Calculated properties

## rock-salt VC
PBE results
cell volume (Z = 4): 71.81 Å³

## ScBiSe3 (P2_1/m)
r2SCAN+rVV10 results
cell volume: 273.9 Å³
number of formula units Z: 2

## HfSc2MgO6 (Imm2)
SevenNet-l3i5+D3(BJ) (machine-learned potential) results
cell volume (Z = 2): 238.7 Å³

## Zn2BeMgS4 (I-42m)
MACE-MPA-0 (machine-learned potential) results
cell volume (16 atoms): 307.0 Å³
volume per atom: 19.19 Å³

## Zn4CdS3Te2 (Imm2)
PBEsol results
cell volume: 470.3 Å³
number of formula units Z: 2

## Pd8CuSr7F48 (P1)
r2SCAN results
cell volume (Z = 1): 925.4 Å³
volume per atom: 14.46 Å³

## Al5P2As3 (R3m)
GFN1-xTB (tight binding) results
cell volume (hexagonal axes): 645.9 Å³
number of formula units Z: 3

## Al3IrFe2 (P4/mmm)
PBEsol results
cell volume (6 atoms): 72.68 Å³

## AlPdY4 (C2/c)
r2SCAN results
cell volume: 658.8 Å³
number of atoms in the cell: 24

## Co2PrP2 (I4/mmm)
r2SCAN results
cell volume (10 atoms): 154.2 Å³

## Pt2CoFe3 (P4/mmm)
HISS results
remark: doubtful: it relaxed to a cell whose proportions differ from the given one's by over 8%
cell volume: 82.25 Å³
number of formula units Z: 1

## NaAg2ICl8 (P2/m)
r2SCAN+rVV10 results
cell volume (Z = 1): 323.5 Å³

## Sr2CuTeO6 (Fm-3m)
MACE-MPA-0 (machine-learned potential) results
cell volume: 520.4 Å³
number of formula units Z: 4

## SnPt (Pm-3m)
r2SCAN results
cell volume (Z = 1): 37.54 Å³
volume per atom: 18.77 Å³

## K2CrCl3F (Immm)
r2SCAN+U results
cell volume: 330.3 Å³
number of atoms in the cell: 14
volume per atom: 23.59 Å³

## Ga2PSb (R-3m)
PBEsol results
cell volume (hexagonal axes): 236.2 Å³
number of formula units Z: 3

## ZnSiP2 (P-4m2)
B3LYP results
cell volume: 78.84 Å³
number of atoms in the cell: 4

## AgCsPo (P4/nmm)
LDA results
cell volume: 212.6 Å³
number of atoms in the cell: 6
volume per atom: 35.43 Å³

## InGa3Al4N2P6 (Cm)
MACE-MPA-0+D3(BJ) (machine-learned potential) results
cell volume: 594.1 Å³
number of formula units Z: 2

## HfZr3O8 (P-42m)
SevenNet-0 (machine-learned potential) results
cell volume: 139.5 Å³
number of formula units Z: 1

## V4SrCs2O12 (P4/mmm)
PBEsol results
cell volume (Z = 1): 348.4 Å³

## ordered GaSb0.75As0.25 (P-43m)
PET-MAD-S 1.6 (machine-learned potential) results
cell volume (8 atoms): 218.5 Å³

## Ca2SrS3 (P-3m1)
r2SCAN results
cell volume (Z = 1): 147.3 Å³

## InAlAgLiS4 (I-4)
HSE06 results
cell volume (Z = 2): 353.7 Å³
volume per atom: 22.10 Å³

## Mg8ScZr7N16 (P-42m)
r2SCAN results
cell volume (32 atoms): 364.5 Å³

## Ga2BaH2 (P-3m1)
vdW-DF-cx results
cell volume: 85.56 Å³
number of formula units Z: 1

## Ge3S5Se (P3m1)
PET-OMat-S+D3(BJ) (machine-learned potential) results
cell volume (Z = 1): 182.1 Å³

## Zr6CuTe2 (P-62m)
SG4 results
cell volume: 187.5 Å³
number of formula units Z: 1

## Rh5MnTi4 (P4/mmm)
r2SCAN results
cell volume: 146.4 Å³
number of formula units Z: 1
volume per atom: 14.64 Å³

## Cu4IrRh (P4/mmm)
HSE06 results
cell volume (6 atoms): 76.02 Å³

## IrNaS2 (R-3m)
PBEsol results
cell volume (hexagonal axes, 12 atoms): 210.8 Å³

## Ti2SrBaO6 (R3m)
PBEsol results
cell volume (hexagonal axes): 370.4 Å³
number of atoms in the cell: 30